SevenNet-l3i5 (machine-learned potential) predicts that NiAs-type chromium monotelluride has a cell volume V (4 atoms) of 93.25 Å³.
r²SCAN gives Ca2Rh in #139 a cell volume V (Z = 2) of 161.8 Å³.
HSEsol+SOC predicts that Y2TaNbO8 in #3 has a cell volume V of 142.6 Å³ and a number of atoms in the cell of 12.
GGA-PBEsol gives NbRu2CoAl2 in Pmma a cell volume V of 161.9 Å³ and a number of formula units Z of 2.
SevenNet-0 (machine-learned potential) gives MgCu2 in #227 a cell volume V (Z = 8) of 346.6 Å³.
PET-OMat-S (machine-learned potential) predicts that CSi7 in #146 has a cell volume V (hexagonal axes) of 382.5 Å³ and a number of atoms in the cell of 24.
r²SCAN gives SrCu4Ag in #65 a cell volume V (Z = 2) of 201.5 Å³.
r²SCAN predicts that OsBeSi in Pnma has a cell volume V (Z = 4) of 136.9 Å³ and a volume per atom of 11.41 Å³.
r²SCAN predicts that Rb3Zr2F11 in I4/mmm has a cell volume V (32 atoms) of 635.8 Å³.
GGA-PBEsol gives CaAg2O4 in #88 a cell volume V (28 atoms) of 350.1 Å³.
AM05 gives ScRhZn2Cd2 in #44 a cell volume V (Z = 2) of 198.7 Å³ and a volume per atom of 16.56 Å³.
GGA-PBEsol gives TiRhCu2 in #139 a cell volume V (Z = 2) of 102.1 Å³.